DFT results

## CuRa2Ge2O7 (space group P-42_1m)
r²SCAN+U results
minimum germanium–oxygen bond distance d_min: 1.72 Å
minimum copper–oxygen bond distance d_min: 1.96 Å
minimum radium–oxygen bond distance d_min: 2.72 Å

## CoHg2Br6 (space group C2/c)
r²SCAN+U+rVV10 results
minimum cobalt–bromine bond distance d_min: 2.41 Å
minimum mercury–bromine bond distance d_min: 2.54 Å

## NpNa2Rb3F9 (space group P-3m1)
r2SCAN results
minimum neptunium–fluorine bond distance d_min: 2.16 Å
minimum sodium–fluorine bond distance d_min: 2.20 Å
minimum rubidium–fluorine bond distance d_min: 2.70 Å

## NiK2Cl2F2 (space group C2/m)
r²SCAN+U results
minimum nickel–fluorine bond distance d_min: 1.92 Å
minimum potassium–fluorine bond distance d_min: 2.52 Å
minimum nickel–chlorine bond distance d_min: 2.53 Å

## SrLaCuSbO6 (space group Pc)
r2SCAN results
minimum antimony–oxygen bond distance d_min: 1.96 Å
minimum copper–oxygen bond distance d_min: 1.97 Å
minimum lanthanum–oxygen bond distance d_min: 2.39 Å
minimum strontium–oxygen bond distance d_min: 2.46 Å

## Cr4LaN4 (space group I4/m)
r2SCAN results
minimum chromium–nitrogen bond distance d_min: 1.98 Å
minimum lanthanum–nitrogen bond distance d_min: 2.61 Å

## filled skutterudite Fe4ThP12
r2SCAN results
minimum iron–phosphorus bond distance d_min: 2.24 Å
minimum thorium–phosphorus bond distance d_min: 2.98 Å

## Zn6Nb2Hf (space group R-3m)
r2SCAN results
shortest Zn–Zn bond length: 2.44 Å
minimum niobium–zinc bond distance d_min: 2.85 Å
minimum hafnium–zinc bond distance d_min: 2.87 Å

## Ni3Cu (space group Pnma)
r2SCAN results
shortest Ni–Ni bond length: 2.43 Å
minimum nickel–copper bond distance d_min: 2.45 Å

## Zn3Cu8 (space group C2/m)
r2SCAN results
shortest Cu–Cu bond length: 2.55 Å
minimum copper–zinc bond distance d_min: 2.55 Å

## LiSc2Ir (space group Fm-3m)
r2SCAN results
minimum lithium–scandium bond distance d_min: 2.82 Å
minimum scandium–iridium bond distance d_min: 2.82 Å

## Ir3La6Ge (space group P2_1/m)
r2SCAN results
minimum lanthanum–iridium bond distance d_min: 2.80 Å
minimum lanthanum–germanium bond distance d_min: 3.14 Å

## TiZrSb2 (space group P2_1)
r2SCAN results
minimum titanium–antimony bond distance d_min: 2.83 Å
minimum zirconium–antimony bond distance d_min: 2.90 Å

## MnTa2B2 (space group Immm)
r2SCAN results
shortest B–B bond length: 1.85 Å
minimum manganese–boron bond distance d_min: 2.19 Å
minimum tantalum–boron bond distance d_min: 2.41 Å

## AsPSe3 (space group Ima2)
r²SCAN+rVV10 results
minimum phosphorus–selenium bond distance d_min: 2.26 Å
minimum arsenic–selenium bond distance d_min: 2.42 Å

## IrLaAs2 (space group R-3m)
r2SCAN results
minimum iridium–arsenic bond distance d_min: 2.57 Å
minimum lanthanum–arsenic bond distance d_min: 2.99 Å

## PaKCs2F8 (space group I-4m2)
r2SCAN results
minimum protactinium–fluorine bond distance d_min: 2.22 Å
minimum potassium–fluorine bond distance d_min: 2.86 Å
minimum cesium–fluorine bond distance d_min: 2.92 Å

## Nb2YO5N (space group P1)
r2SCAN results
minimum niobium–nitrogen bond distance d_min: 1.77 Å
minimum niobium–oxygen bond distance d_min: 1.82 Å
minimum yttrium–oxygen bond distance d_min: 2.26 Å

## InSr2Ba (space group P4mm)
r2SCAN results
minimum strontium–indium bond distance d_min: 3.48 Å
minimum barium–indium bond distance d_min: 3.67 Å
shortest Sr–Sr bond length: 4.15 Å

## Gd3AlO6 (space group Cmc21)
r2SCAN results
minimum aluminum–oxygen bond distance d_min: 1.77 Å
minimum gadolinium–oxygen bond distance d_min: 2.23 Å

## Ca2ZrSe4 (space group Pbam)
r²SCAN+rVV10 results
minimum zirconium–selenium bond distance d_min: 2.66 Å
minimum calcium–selenium bond distance d_min: 2.90 Å

## IrSnS3 (space group P2_1/m)
r²SCAN+rVV10 results
minimum iridium–sulfur bond distance d_min: 2.38 Å
minimum tin–sulfur bond distance d_min: 2.52 Å

## C14H12ClN3OS (space group P-1)
r²SCAN+rVV10 results
minimum carbon–chlorine bond distance d_min: 1.73 Å

## Sc2Sr3O6 (space group I4/mmm)
r2SCAN results
minimum scandium–oxygen bond distance d_min: 1.95 Å
minimum strontium–oxygen bond distance d_min: 2.41 Å